DFT results

- orthorhombic intermetallic Ba₂PtCuAl₄ (#38): DFT (PBEsol) unit-cell volume (16 atoms) 371.8 Å³, volume per atom 23.24 Å³
- orthorhombic GaHgSbTe (#31): r2SCAN+rVV10 unit-cell volume 249.8 Å³, number of atoms in the cell 8
- Sr4AgAu3Bi4 (P-43m): HSE06 hybrid DFT unit-cell volume (12 atoms) 364.2 Å³
- 3R-MoSSe (R3m): r2SCAN+rVV10 unit-cell volume (hexagonal axes, Z = 3) 173.2 Å³, volume per atom 19.25 Å³
- rhombohedral AlBN₂ (#160): SevenNet-l3i5 (machine-learned potential) unit-cell volume (hexagonal axes, 24 atoms) 199.3 Å³
- tetragonal InBSb₂ (#115): PET-OMAD-S (machine-learned potential) unit-cell volume (Z = 1) 100.9 Å³
- rhombohedral cesium sodium thallium antimonide (CsNaTlSb) (#160): r2SCAN meta-GGA unit-cell volume (hexagonal axes, 12 atoms) 477.9 Å³, volume per atom 39.82 Å³
- CaHfPt2Sn (I-4m2): HISS unit-cell volume 218.4 Å³, number of atoms in the cell 10
- hexagonal rubidium mercury phosphide (Rb₂HgP) (#194): r2SCAN+rVV10 unit-cell volume 555.8 Å³, number of formula units Z 4
- monoclinic intermetallic ScMo₅ (#12): WC unit-cell volume 192.1 Å³, number of formula units Z 2, volume per atom 16.01 Å³
- orthorhombic MoRuScZnBa₄O₁₂ (#59): r2SCAN+U+rVV10 unit-cell volume 531.2 Å³, number of atoms in the cell 40, volume per atom 13.28 Å³
- orthorhombic sodium copper phosphide (Na₂CuP) (#63): optB86b-vdW unit-cell volume 310.6 Å³, number of formula units Z 4
- tetragonal Ti₂CsSb₂H (#123): r2SCAN+rVV10 unit-cell volume (Z = 1) 149.8 Å³
- rhombohedral Ti₂Zr₂CN₃ (#160): DFT (PBEsol) unit-cell volume (hexagonal axes, Z = 3) 258.6 Å³
- Mo (Pm-3n): PET-OMAD-S (machine-learned potential) unit-cell volume 124.4 Å³, number of atoms in the cell 8, volume per atom 15.55 Å³
- monoclinic Al₂Ag₂Te₃Se (#5): r2SCAN+rVV10 unit-cell volume 459.2 Å³, number of formula units Z 2
- Pb2CdSeSTe (Cm): GAM (remark: doubtful: it relaxed to a cell whose proportions differ from the given one's by over 8%) unit-cell volume 784.4 Å³, number of atoms in the cell 24, volume per atom 32.68 Å³
- orthorhombic palladium nickel boride (PdNi₃B₂) (#42): PET-OMat-S (machine-learned potential) unit-cell volume 230.2 Å³, number of formula units Z 4
- cubic zirconium germanide (Zr₄Ge₃) (#220): r2SCAN meta-GGA unit-cell volume 554.7 Å³, number of formula units Z 4
- ZrSi2 (Cmcm): r2SCAN meta-GGA unit-cell volume 201.0 Å³, number of atoms in the cell 12
- HgAl2SiAs4 (Pmn21): HSE06 hybrid DFT unit-cell volume (Z = 2) 374.4 Å³, volume per atom 23.40 Å³
- monoclinic TmO₂H₂Cl (#11): DFT (PBE) unit-cell volume 143.3 Å³, number of formula units Z 2, volume per atom 11.94 Å³
- tetragonal dysprosium rhodium platinum boride (DyRh₂PtB) (#123): DFT (PBEsol) unit-cell volume (5 atoms) 73.15 Å³
- monoclinic calcium tin oxide (Ca₃SnO₄) (#14): r2SCAN meta-GGA unit-cell volume (32 atoms) 523.2 Å³
- tetragonal intermetallic HfW (#123): DFT (PBEsol) unit-cell volume 36.15 Å³, number of atoms in the cell 2
- Sr2CdO3 (Immm): TM unit-cell volume 189.4 Å³, number of formula units Z 2
- monoclinic thallium lithium magnesium oxide (TlLiMg₃O₄) (#8): DFT (PBEsol) unit-cell volume 226.4 Å³, number of formula units Z 2
- Ni4Cu4Zn (I4/mmm): r2SCAN meta-GGA unit-cell volume (18 atoms) 199.4 Å³
- monoclinic praseodymium europium titanium oxide (PrEuTiO₄) (#7): r2SCAN+U unit-cell volume 780.1 Å³, number of atoms in the cell 56
- BiTaO4 (I41/amd): PET-OMAD-S (machine-learned potential) unit-cell volume 374.5 Å³, number of formula units Z 4
- cubic Zn₄SiGeO₈ (#216): r2SCAN+D3(BJ)-ATM unit-cell volume 555.6 Å³, number of formula units Z 4
- monoclinic Al₂InNSb₂ (#8): DFT (PBEsol) unit-cell volume 266.6 Å³, number of atoms in the cell 12